Simulation summary

According to r²SCAN, V$_{\mathrm{Ba}}^{0}$ in monoclinic barium bismuthate (C2/m, #12) (barium chemical potential at its upper limit) has a change in total magnetic moment of 0.0 μB.
According to r2SCAN+U, a neutral Zn vacancy in Sr3ZnCoO6 (C2/c) (Zn-rich) has a change in total magnetic moment of 0.0 μB.
According to r2SCAN+U, a neutral Si vacancy in pyroxmangite (MnSiO3) (P-1) (site 2i at 0.24 0.29 0.93, Si-rich) (remark: ends as Mn on Si's site beside a vacancy of Mn) has a change in total magnetic moment of 2 μB.
At the r2SCAN+U level, V$_{\mathrm{Sr}}^{0}$ in strontium molybdenum oxide (Sr$_{2}$MoO$_{4}$) (Pbca, #61) (strontium chemical potential at its upper limit) shows a change in total magnetic moment of 2 μB.
According to r²SCAN, V$_{\mathrm{Mg}}^{0}$ in ilmenite-type magnesium metagermanate (R-3, #148) (magnesium chemical potential at its upper limit) has a change in total magnetic moment of 0.0 μB.
According to r²SCAN, a neutral Mg vacancy in Mg2HgS3 (Fdd2) (site 8a at 0 0 0, Mg-rich) has a change in total magnetic moment of 0.0 μB.
At the r2SCAN+rVV10 level, V$_{\mathrm{Mg}}^{0}$ in ordered MgTe$_{0.2}$Se$_{0.8}$ (I-4m2, #119) (Wyckoff 4e, x = 0, y = 0, z = 0.19, magnesium-rich growth conditions) shows a change in total magnetic moment of 0.0 μB.
According to r²SCAN, V$_{\mathrm{Zr}}^{0}$ in calcium zirconium oxide (R3c, #161) (zirconium chemical potential at its upper limit) has a change in total magnetic moment of 0.0 μB.
According to r2SCAN+rVV10, a neutral Ba vacancy in Ba3TiS5 (I4/mcm) (site 8h at 0.16 0.66 0, Ba-rich) has a change in total magnetic moment of 0.0 μB.
At the r2SCAN+U level, a neutral O vacancy in BiNiO3 (P21/m) (site 2e at 0.85 0.25 0.03, O-rich) shows a change in total magnetic moment of 0.0 μB.
According to r²SCAN, a neutral Zn vacancy in Zn(OH)2 (P212121) (Zn-rich) has a change in total magnetic moment of 0.0 μB.
At the r2SCAN+U level, V$_{\mathrm{Mo}}^{0}$ in molybdenum sesquioxide (R-3c, #167) (molybdenum chemical potential at its upper limit) shows a change in total magnetic moment of 0.0 μB.